According to r2SCAN+rVV10, Ag2Ta2Se5 (R-3m) has an enthalpy of formation of -0.57 eV/atom.

At the r2SCAN level, NaZrVO5 (C2/c) shows a CB effective mass m_e* at 17° from the a* direction of 1.1 m_e, an effective mass of electrons along the crystallographic b axis of 1.5 m_e and an electron m* at 17° relative to the c axis of 3.1 m_e.

According to HSE06, Sr4CoNbO8 (Cmmm) has a calculated minimum direct band gap of 3.64 eV and a calculated band gap with SOC of 3.62 eV.

At the r2SCAN level, NiPdO (P4/mmm) shows a C11 of 288 GPa, a C12 of 150 GPa, a C13 of 87.2 GPa, a C33 of 297 GPa, a C44 of 12.7 GPa and a C66 of 51.4 GPa.